Calculated properties

When TlHgIF2 (space group P21/m) is calculated with r2SCAN with spin–orbit coupling, the valence-band spin splitting is 0.00 meV, the coefficient α of the SOC-induced valence-band spin splitting is 0.00 eV Å, the magnitude of the conduction-band spin splitting is 0.00 meV and the SOC-induced spin-splitting parameter α (conduction band) is 0.00 eV Å.
When rhombohedral Cr₂AlInO₆ (space group R3) is calculated with r2SCAN+U, the distance between the nearest aluminum and oxygen atoms is 1.90 Å, the distance between the nearest chromium and oxygen atoms is 1.97 Å and the distance between the nearest indium and oxygen atoms is 2.07 Å.